Computed values

## Y2BiNpO8 (space group Cmmm)
r2SCAN shifted to the HSE06 gap results
n(0): 2.73
optical dielectric constant: 7.48
Δn (long-wavelength limit): 1.470
optical birefringence at 589 nm: 2.766
threshold energy for direct absorption of 1 per micrometer: 1.30 eV